CsCu5Se3 [#51] | r²SCAN | average Bader charge of Cs: 0.81 e | average Bader charge of Cu: 0.29 e | average Bader charge of Se: -0.76 e
Sr2YAu4Ga3 [#115] | r²SCAN | average Bader charge of Sr: 1.42 e | average Bader charge of Y: 1.63 e | average Bader charge of Au: -1.21 e | average Bader charge of Ga: 0.12 e
BaGa2Te2S2 [#66] | r2SCAN+rVV10 | average Bader charge of Ba: 1.50 e | average Bader charge of Ga: 1.01 e | average Bader charge of Te: -0.73 e | average Bader charge of S: -1.04 e
NaLiB4O7 [Fdd2] | r²SCAN | average Bader charge of Na: 0.90 e | average Bader charge of Li: 0.91 e | average Bader charge of B: 2.43 e | average Bader charge of O: -1.64 e
PdAu4Zn [C2/m] | r²SCAN | average Bader charge of Pd: -0.01 e | average Bader charge of Au: -0.17 e | average Bader charge of Zn: 0.71 e
Sc3CI5 [#2] | r2SCAN+rVV10 | average Bader charge of Sc: 1.64 e | average Bader charge of C: -1.54 e | average Bader charge of I: -0.68 e
ZrCuZnSn [#47] | r²SCAN | average Bader charge of Zr: 1.34 e | average Bader charge of Cu: -0.49 e | average Bader charge of Zn: -0.31 e | average Bader charge of Sn: -0.53 e
Sc6CAs2 [#14] | r²SCAN | average Bader charge of Sc: 1.16 e | average Bader charge of C: -2.42 e | average Bader charge of As: -2.28 e
Nb12WSn3 [#47] | r²SCAN | average Bader charge of Nb: 0.35 e | average Bader charge of W: -1.19 e | average Bader charge of Sn: -1.01 e
BiTiRuO6 [#149] | r²SCAN | average Bader charge of Bi: 2.13 e | average Bader charge of Ti: 2.34 e | average Bader charge of Ru: 2.13 e | average Bader charge of O: -1.10 e
Mo12NiSi3 [#47] | r²SCAN | average Bader charge of Mo: 0.21 e | average Bader charge of Ni: -0.57 e | average Bader charge of Si: -0.64 e
Cu2NiSiO5 [C2/m] | r2SCAN+U | average Bader charge of Cu: 1.20 e | average Bader charge of Ni: 1.36 e | average Bader charge of Si: 3.30 e | average Bader charge of O: -1.41 e